Within r2SCAN+rVV10, the Mössbauer signal from 151Eu nuclei in As₂EuPa (space group R-3m, #166) is found to have a δ_IS (Eu, rel. to EuF₃) of -8.8 mm/s, a Mössbauer quadrupole coupling of europium of -2.99 mm/s, a europium electric field gradient (V_zz) of -2.38 ×10²¹ V/m² and an EFG asymmetry parameter η at the Eu site of 0.00. The Mössbauer signal from 151Eu nuclei in EuO₄Sc₂ (space group Fd-3m, #227) was studied in DFT (r2SCAN), where its δ_IS (Eu, rel. to EuF₃) equals -8.0 mm/s and its Mössbauer quadrupole coupling of europium equals 0.00 mm/s. The Mössbauer signal from 151Eu nuclei in EuGe₂Zn₂ (space group I4/mmm, #139) was studied in DFT (r2SCAN), where its δ_IS (Eu, rel. to EuF₃) equals -11.2 mm/s, its Mössbauer quadrupole coupling of europium equals 5.25 mm/s, its europium electric field gradient (V_zz) equals 4.18 ×10²¹ V/m² and its EFG asymmetry parameter η at the Eu site equals 0.00. Within r2SCAN+rVV10, the 151Eu Mössbauer spectrum of EuGa2Se4 (space group Cccm) is found to have a δ_IS (Eu, rel. to EuF₃) of -13.4 mm/s, a Mössbauer quadrupole coupling of europium of 6.57 mm/s, a europium electric field gradient (V_zz) of 5.23 ×10²¹ V/m² and an EFG asymmetry parameter η at the Eu site of 0.60. The Mössbauer signal from 151Eu nuclei in europium dicarbide (space group I4/mmm, #139) was studied in DFT (r2SCAN), where its δ_IS (Eu, rel. to EuF₃) equals -8.3 mm/s, its Mössbauer quadrupole coupling of europium equals -15.90 mm/s, its europium electric field gradient (V_zz) equals -12.7 ×10²¹ V/m² and its EFG asymmetry parameter η at the Eu site equals 0.00. Within DFT (r2SCAN), the Mössbauer signal from 151Eu nuclei in EuHfO₆RaSn (space group F-43m, #216) is found to have a δ_IS (Eu, rel. to EuF₃) of -15.5 mm/s and a Mössbauer quadrupole coupling of europium of 0.00 mm/s.